Computed values

compound & space group & case & theory & median heat-carrier MFP [nm] & median group velocity v_g of the heat carriers [km/s] & median τ_ph (heat carriers) [ps] \\
\hline
cubic tantalum carbide & - & temp. 300 K & r²SCAN & 260 & 2.3 & 100 \\
potassium hexafluorogermanate & No. 164 & temp. 300 K & r²SCAN & 4.6 & 2.1 & 2.2 \\
calcite-type gallium borate & - & temp. 300 K & r²SCAN & 39 & 4.4 & 8.4 \\
tetragonal lanthanum oxyfluoride & - & temp. 600 K & r²SCAN & 6.3 & 2.8 & 2.3 \\
Mn2Se3S & No. 6 & temp. 600 K & r²SCAN+rVV10 & 24 & 2.3 & 8.8 \\
Pd2SnO6 & C2/m & at 300 K & r²SCAN+rVV10 & 77 & 4.2 & 16 \\
InS & R-3m & at 300 K & r²SCAN+rVV10 & 62 & 1.8 & 35 \\
CeS2 & Pnma & at 600 K & r²SCAN & 11 & 2.5 & 4.1 \\